PBEsol+DMFT predicts that Au2Nb (No. 191) has an electronic heat capacity coefficient γ of 2.547 mJ/(mol K²).
PBEsol+DMFT gives ZnNi2V (No. 65) an electronic heat capacity coefficient γ of 8.920 mJ/(mol K²).